DFT results

Ra2Fe(HP2O7)(P2O7) [P1] was studied in r2SCAN+U shifted to the HSE06 gap, where its static refractive index n(0) equals 1.69, its optical dielectric constant equals 2.86, its refractive index at 589 nm equals 1.71, its static electronic birefringence equals 0.029, its birefringence (λ = 589 nm) equals 0.031 and its Abbe's number equals 43.
Within r2SCAN shifted to the HSE06 gap, Li3Tm3ZrS8 [R-3m, #166] is found to have a static refractive index n(0) of 2.40, an optical dielectric constant of 5.75, a refractive index at 589 nm of 2.56, a static electronic birefringence of 0.150, a birefringence (λ = 589 nm) of 0.197 and a lowest photon energy with direct absorption coefficient α_dir ≥ 1 μm⁻¹ of 2.76 eV.
C9H15N3O [P-1, #2] was studied in r2SCAN+rVV10 shifted to the HSE06 gap, where its static refractive index n(0) equals 1.70, its optical dielectric constant equals 2.89, its refractive index at 589 nm equals 1.73, its static electronic birefringence equals 0.284, its birefringence (λ = 589 nm) equals 0.321 and its Abbe's number equals 30.
Within r2SCAN+rVV10 shifted to the HSE06 gap, Y2Se3 [Fddd, #70] is found to have a static refractive index n(0) of 2.52, an optical dielectric constant of 6.34, a refractive index at 589 nm of 2.75, a static electronic birefringence of 0.010, a birefringence (λ = 589 nm) of 0.007 and a lowest photon energy with direct absorption coefficient α_dir ≥ 1 μm⁻¹ of 2.82 eV.
Within r2SCAN+U shifted to the HSE06 gap, PbCo2(HPO3)3 [Cm, #8] is found to have a static refractive index n(0) of 1.78, an optical dielectric constant of 3.18, a refractive index at 589 nm of 1.81, a static electronic birefringence of 0.015, a birefringence (λ = 589 nm) of 0.016 and an Abbe's number of 46.
Within r2SCAN shifted to the HSE06 gap, YCuSe2 [Pnma, #62] is found to have a static refractive index n(0) of 2.73, an optical dielectric constant of 7.47, a refractive index at 589 nm of 3.06, a static electronic birefringence of 0.130, a birefringence (λ = 589 nm) of 0.242 and a lowest photon energy with direct absorption coefficient α_dir ≥ 1 μm⁻¹ of 2.53 eV.
C18H20CuN6O14 [P-1, #2] was studied in r2SCAN+rVV10 shifted to the HSE06 gap, where its static refractive index n(0) equals 1.84, its optical dielectric constant equals 3.38, its refractive index at 589 nm equals 1.93, its static electronic birefringence equals 0.560, its birefringence (λ = 589 nm) equals 0.703 and its Abbe's number equals 10.
CsDyMnS3 [Cmcm] was studied in r2SCAN+rVV10 shifted to the HSE06 gap, where its static refractive index n(0) equals 2.17, its optical dielectric constant equals 4.69, its refractive index at 589 nm equals 2.27, its static electronic birefringence equals 0.170, its birefringence (λ = 589 nm) equals 0.226 and its Abbe's number equals 14.